Simulation summary

* Ga2SiTe (I-42d): HSE06+D3 calculated lowest direct bandgap 1.52 eV, calculated band gap including spin-orbit coupling 1.22 eV, ρ_calc 4.92 g cm⁻³, signed distance to the hull of all other phases (positive above) 37 meV atom⁻¹